1. AgSn$_{2}$Bi [Cmcm]: r2SCAN+rVV10 states at Fermi level with spin-orbit coupling 0.39 per eV per atom
2. ZnTe$_{6}$O$_{13}$ [R-3]: DFT-r2SCAN electronic permittivity by r2SCAN 4.91
3. Zr$_{2}$Si$_{0.75}$Rh$_{0.25}$ [I4/mcm], random solid solution: DFT-r2SCAN mixing energy 28.6 meV/atom, interaction parameter 0.457 eV per shared site, net spin moment 0.00 μB/atom, density 6.51 g/cm³, volume above Vegard's law -0.2 %
4. mercuric tungstate [C2/c]: r2SCAN shifted to the HSE06 gap onset of direct absorption at 1 per μm 4.14 eV, computed onset above band gap 0.40 eV, onset of direct absorption at 10 per μm 4.69 eV, direct absorption at 589 nm 0.00 per μm, efficiency of an ideal solar cell 0.5 μm thick by direct absorption 0.0 %
5. Zn$_{4}$TaNbO$_{9}$ [P3c1]: DFT-PBEsol mean electron mass 0.57 m_e
6. Ca$_{2}$La$_{4}$Ni$_{3}$N$_{6}$ [I4/mmm]: PBEsol+DMFT at 600 K with a fixed double counting magnetic ions' share of the states at the poorer edge of the gap by DMFT, taken as 0 if there is no gap or a wide band sets it 0.00 %
7. Ni$_{3}$SnN [Pm-3m]: HISS lowest optical phonon at the zone centre (negative if imaginary) 78.89 cm⁻¹
8. HfFe4Ge6 [I-42m], (001) surface, 8.6 Å film: HISS surface ionization energy 5.31 eV
9. BaMgRhIn$_{3}$ [Pmma]: DFT-r2SCAN electrons per atom (filled shells, In 5p) 2.4, band centre from the Fermi level (filled shells, In 5p) -2.35 eV
10. Ba$_{2}$PdS$_{3}$ [Immm]: r2SCAN+rVV10 bulk over shear modulus 1.91, longitudinal sound speed 4.37 km/s, transverse sound speed 2.43 km/s, mean sound speed 2.70 km/s, Debye temperature 269 K, minimum lattice thermal conductivity 0.57 W/(m K)
11. Sm$_{2}$CrCo$_{3}$Si$_{4}$ [P-4m2]: DFT-r2SCAN (remark: 4f moments left out; the magnetic order is undecided) largest atomic moment 2.49 μB, magnetisation 0.20 T, size of the spin polarisation at Fermi level 38 %, lead of parallel spins over the best other order 0.0 meV per magnetic atom
12. K$_{8}$Sb$_{2}$Se [Immm]: r2SCAN+rVV10 nearest neighbours (K–Se) 3.25 Å, nearest neighbours (K–K) 3.43 Å, nearest neighbours (K–Sb) 3.57 Å